{"compound": "KPdF3", "space_group": "Pm-3m", "method": "GGA-PBEsol", "volume of the conventional unit cell [Å³]": 75.29, "number of formula units Z": 1}
{"compound": "NiGdSb", "space_group": "F-43m, No. 216", "method": "GGA-PBEsol", "conventional cell volume (12 atoms) [Å³]": 251.2}
{"compound": "ilmenite-type zinc metastannate", "method": "SevenNet-0 (machine-learned potential)", "cell volume V (hexagonal axes) [Å³]": 357.5, "number of atoms in the cell": 30, "volume per atom [Å³]": 11.92}
{"compound": "AgPtC", "space_group": "P-3m1, No. 164", "method": "r²SCAN", "conventional cell volume [Å³]": 76.56, "number of atoms in the cell": 6}